First-principles data

Formula & Space group & Method & Unit cell volume [Å³] & Number of atoms in the cell \\
\hline
AlVO$_{4}$ & Cmcm & DFT (r2SCAN) & 258.2 & 24 \\